DFT results

RbAuSe₂ in P4/mbm, no. 127 / hybrid DFT (HSE06) / calculated band gap 1.77 eV
CaRhAl in Pnma, no. 62 / DFT (r2SCAN) / field gradient Vzz (Ca) 1.67 ×10²¹ V/m² / field gradient's asymmetry (Ca) 0.50 / quadrupole coupling size (Ca) 1.65 MHz / highest NQR line (Ca) 0.344 MHz / field gradient Vzz (Rh) -4.05 ×10²¹ V/m² / field gradient's asymmetry (Rh) 0.54
Mg6SnO8 in Fm-3m, interstitial O / r²SCAN with HSE06 band edges (remark: further charges may be stable; The perfect crystal gains by a distortion that a defect or a carrier set off in another calculation, so it is probably unstable at 0 K, and these numbers are for the undistorted form) / unpaired electrons (charge +2) 2 / unpaired electrons (charge 0) 0.00 / unpaired electrons (charge -1) 1 / unpaired electrons (charge -2) 0.00
CeAu₂Si₂ in I4/mmm, no. 139 / DFT (r2SCAN) / nearest neighbours (Si–Si) 2.33 Å / nearest neighbours (Au–Si) 2.57 Å / nearest neighbours (Ce–Si) 3.28 Å